Simulation summary

At the r2SCAN+rVV10 level, CdMoTe2 (C2/m) shows a volume of the unit cell of 2910 Å³ and a number of atoms in the cell of 96.
At the r2SCAN meta-GGA level, hexagonal ZrMoN2 (P-6m2) shows a volume of the unit cell of 51.32 Å³ and a number of formula units Z of 1.
At the r2SCAN+rVV10 level, Rb4MgBr6 (R-3c) shows a volume of the unit cell (hexagonal axes) of 2305 Å³, a number of formula units Z of 6 and a volume per atom of 34.92 Å³.
At the r2SCAN+rVV10 level, tetragonal Ti2FeH2 (I4/mmm) shows a volume of the unit cell of 92.93 Å³ and a number of formula units Z of 2.
At the r2SCAN+rVV10 level, monoclinic CrTa4ZrB6 (P2/m) shows a volume of the unit cell (12 atoms) of 142.0 Å³.
At the r2SCAN meta-GGA level, cubic CsRbInBiI6 (F-43m) shows a volume of the unit cell of 1980 Å³ and a number of formula units Z of 4.
At the DFT (PBEsol) level, tetragonal VNi2Si2 (P4/mbm) shows a volume of the unit cell of 114.4 Å³ and a number of atoms in the cell of 10.
At the r2SCAN meta-GGA level, monoclinic Na2ZnSi3O8 (P21) shows a volume of the unit cell (Z = 2) of 353.9 Å³.
According to PET-OMAD-S (machine-learned potential), monoclinic ordered Mg0.5Zn0.5O (Cm) has a volume of the unit cell of 189.8 Å³ and a number of atoms in the cell of 16.
At the HSE06 hybrid DFT level, orthorhombic Sc2HfTe4 (Cmmm) shows a volume of the unit cell (14 atoms) of 387.0 Å³ and a volume per atom of 27.64 Å³.
According to r2SCAN meta-GGA, rhombohedral ScIn(BO3)2 (R-3) has a volume of the unit cell (hexagonal axes, Z = 3) of 307.5 Å³.
At the r2SCAN+U+rVV10 level, Ni5ZrO4(BO3)2 (Pmc21) shows a volume of the unit cell of 353.5 Å³, a number of formula units Z of 2 and a volume per atom of 9.820 Å³.
According to r2SCAN meta-GGA, Sn2Si5C (Pm) has a volume of the unit cell (8 atoms) of 164.3 Å³.
At the r2SCAN meta-GGA level, tetragonal Lu2ReO5 (I4/m) shows a volume of the unit cell (32 atoms) of 401.0 Å³ and a volume per atom of 12.53 Å³.
At the EAM (force field) level, monoclinic TaW5 (C2/m) shows a volume of the unit cell of 193.6 Å³, a number of atoms in the cell of 12 and a volume per atom of 16.13 Å³.
At the r2SCANh level, trigonal Ag12Ir11SbS24 (P-3m1) shows a volume of the unit cell (Z = 1) of 956.2 Å³.